Compound, Space group, Method, Orbital-resolved DOS at E_F for V 3d (eV⁻¹ per V atom), Orbital-resolved DOS at E_F for Mo 4d (eV⁻¹ per Mo atom), Orbital-resolved DOS at E_F for Co 3d (eV⁻¹ per Co atom), Orbital-resolved DOS at E_F for Pt 5d (eV⁻¹ per Pt atom)
VMoCoPt, Pmmm, r2SCAN, 0.71, 0.61, 0.44, 0.20